Computed values

Within HSE06, the Mg-Y pair (Mg_Zr–Y_Zr) in baddeleyite (zirconia) is found to have a metastable transition level above valence band (-1/-2) of 1.99 eV, a metastable transition level below conduction band (-1/-2) of 3.21 eV, a metastable transition level above valence band (-2/-3) of 1.17 eV and a metastable transition level below conduction band (-2/-3) of 4.04 eV.
Within r2SCAN, a Te vacancy in cubic zinc telluride (remark: v_Te can rearrange into a lower defect) is found to have a metastable transition level above valence band (+2/+1) of 1.24 eV and a metastable transition level above valence band (+1/0) of 0.29 eV.
The Si-vacancy pair (Si_Hf–V_Zr) in HZO in #7 (ordered alloy) was studied in HSE06 (remark: Si_Hf–v_Zr can rearrange into a lower defect), where its metastable transition level above valence band (-2/-3) equals 1.39 eV and its metastable transition level below conduction band (-2/-3) equals 4.19 eV.
Within PBE0, the F-N pair (F_O–N_O) in cubic yttrium oxide is found to have a metastable transition level above valence band (0/-1) of 5.80 eV and a metastable transition level above valence band (-1/-2) of 5.68 eV.
Within r2SCAN, the F-S pair (F_N–S_N) in wurtzite gallium nitride is found to have a metastable transition level above valence band (+3/+2) of 1.49 eV and a metastable transition level above valence band (+2/+1) of 1.01 eV.
Within r2SCAN, the S-S pair (S_O–S_O) in wurtzite zinc oxide in #186 is found to have a metastable transition level above valence band (+2/+1) of -0.61 eV and a metastable transition level above valence band (+1/0) of -0.10 eV.
An oxygen–titanium divacancy (V_O–V_Ti) in rutile (titanium dioxide) was studied in HSE06 (remark: sensitive to the host's soft mode), where its metastable transition level above valence band (-1/-2) equals 0.41 eV and its metastable transition level below conduction band (-1/-2) equals 2.97 eV.